Computed values

HSE run on TiO2 in P4_2/mnm, migration of the Ga(Ti)–V(Ti) pair, rutile, net charge -5 (remark: The guest and the vacancy have formal charges of one sign, so they may repel, and be kept together only by the definition) finished: ΔE_m for migration in the (0 0 1) plane = 1.43 eV, maximum saddle-point energy of jumps in which the solute moves = 1.43 eV
r2SCAN with HSE06 band edges run on skutterudite Co2Ge3Te3 in R-3, F(Te) center, 18f site at (0.02, 0.18, 0.33), most favorable growth conditions for the defect (remark: further charges may be stable) finished: formation energy for E_F in the middle of the band gap = 2.19 eV
r2SCAN with HSE06 band edges run on orthorhombic YF3, O(F) center, growth environment most conducive to this defect, lattice site 4c (0.48, 0.25, 0.91) finished: defect formation energy at the valence band maximum (q = 0) = 1.59 eV, defect formation energy at the valence band maximum (q = -1) = 5.78 eV
r²SCAN run on ZrAuAl in Pnma finished: volume per atom = 18.5 Å^3/atom
HSE run on VFeRuAl in F-43m finished: theoretical minimum direct band gap = 1.04 eV, theoretical band gap including spin-orbit coupling = 0.71 eV
r²SCAN run on U2Mo in Fmmm finished: crystallographic density D_x = 16.81 g/cm³, decomposition energy (negative if stable) = 88 meV/atom, cohesion energy = 5.43 eV/atom, DOS(E_F) = 1.53 per eV per atom
r²SCAN run on Nb3TaVN5 in Cm, -1% biaxial strain parallel to (001) finished: E(ε) − E(0) = 4.921 meV/atom, average in-plane normal stress (+ tensile, − compressive) = -7.360 GPa
r²SCAN run on Ca2Mg2Al15 in R-3m finished: ρλ product along the least favorable axis = 14.6 ×10⁻¹⁶ Ω m²
r²SCAN run on CaRuAl11 in C2/m finished: theoretical bandgap energy = 0.00 eV
r2SCAN+rVV10 run on Sr3GeO in Imma finished: 4s orbital population per Ge atom (occupied states) = 1.7, occupied Ge 4s band center relative to the valence band maximum = -7.43 eV, 4p orbital population per Ge atom (occupied states) = 4.4, occupied Ge 4p band center relative to the valence band maximum = -1.22 eV, 2p orbital population per O atom (occupied states) = 5.4, occupied O 2p band center relative to the valence band maximum = -4.33 eV
r2SCAN+rVV10 run on C5H8O5 in C2 finished: B/G = 2.64, longitudinal sound velocity = 3.93 km/s, transverse wave speed c_T = 1.97 km/s, average elastic wave velocity v_m = 2.21 km/s, Debye temperature θ_D = 320 K, κ_ph,min = 1.0 W/(m·K)
HSE run on Cs2GeVF6 in Fm-3m finished: theoretical minimum direct band gap = 3.47 eV